First-principles data

r2SCAN+rVV10 predicts that Al2TeSe2 in I4_1md has a unit cell volume of 563.8 Å³ and a number of formula units Z of 4.
PBEsol predicts that Ba3Sb2Si2 in Immm has a conventional cell volume (Z = 2) of 461.3 Å³.